Simulation summary

compound  space group  method  free-carrier plasma frequency [eV]  v_F,rms [×10⁵ m/s]  electrical resistivity times electron MFP [×10⁻¹⁶ Ω m²]  minimum plasma frequency [eV]  maximum plasma frequency [eV]  ρλ product along the best axis [×10⁻¹⁶ Ω m²]
MgRuSb  Pnma  r²SCAN  2.99  3.61  21.5  2.28  4.03  12.2
Zr4RhGa  I422  r²SCAN  3.09  3.29  17.9  2.24  4.31  9.88